Calculated properties

With DFT (LDA), we obtain for VSi (Fm-3m, No. 225) a cell volume V of 110.0 Å³ and a number of formula units Z of 4. Calculations on HoNiSb2 (P4/nmm, No. 129) with DFT-r2SCAN yield a cell volume V (Z = 2) of 175.0 Å³.